Calculated properties

compound, space group, functional, result
Ag2SiS3, Cc, r²SCAN, electric field gradient V_zz at Si -3.90 ×10²¹ V/m²; EFG asymmetry parameter η at the Si site 0.59
SrCa8, I4/mmm, r²SCAN, electric field gradient V_zz at Sr -0.20 ×10²¹ V/m²; EFG asymmetry parameter η at the Sr site 0.00; abs(C_Q) for Sr 1.51 MHz; highest ν_NQR(Sr) 0.252 MHz
LaPdAuSn, P-6m2, r²SCAN, electric field gradient V_zz at Pd 12.3 ×10²¹ V/m²; EFG asymmetry parameter η at the Pd site 0.00; abs(C_Q) for Pd 196 MHz; highest ν_NQR(Pd) 58.8 MHz; electric field gradient V_zz at Sn 11.5 ×10²¹ V/m²; EFG asymmetry parameter η at the Sn site 0.00
PdPtAgAl, P4mm, r²SCAN, electric field gradient V_zz at Pd 4.01 ×10²¹ V/m²; EFG asymmetry parameter η at the Pd site 0.00; abs(C_Q) for Pd 63.9 MHz; highest ν_NQR(Pd) 19.2 MHz; electric field gradient V_zz at Ag -1.90 ×10²¹ V/m²; EFG asymmetry parameter η at the Ag site 0.00
RbLa(CO3)2, C2/c, r²SCAN, electric field gradient V_zz at Rb -1.86 ×10²¹ V/m²; EFG asymmetry parameter η at the Rb site 0.78; abs(C_Q) for Rb 6.00 MHz; highest ν_NQR(Rb) 3.29 MHz; electric field gradient V_zz at La -6.04 ×10²¹ V/m²; EFG asymmetry parameter η at the La site 0.80
SrLaON, P4/mmm, r²SCAN, electric field gradient V_zz at Sr -6.21 ×10²¹ V/m²; EFG asymmetry parameter η at the Sr site 0.00; abs(C_Q) for Sr 45.8 MHz; highest ν_NQR(Sr) 7.63 MHz; electric field gradient V_zz at La 14.7 ×10²¹ V/m²; EFG asymmetry parameter η at the La site 0.00
KLi2MnBr6, P-1, r2SCAN+U+rVV10, electric field gradient V_zz at K -1.50 ×10²¹ V/m²; EFG asymmetry parameter η at the K site 0.34; abs(C_Q) for K 2.19 MHz; highest ν_NQR(K) 1.12 MHz; electric field gradient V_zz at Li 0.066 ×10²¹ V/m²; EFG asymmetry parameter η at the Li site 0.27
La4PdGa3, Pmm2, r²SCAN, electric field gradient V_zz at Pd -11.8 ×10²¹ V/m²; EFG asymmetry parameter η at the Pd site 0.48; abs(C_Q) for Pd 189 MHz; highest ν_NQR(Pd) 54.4 MHz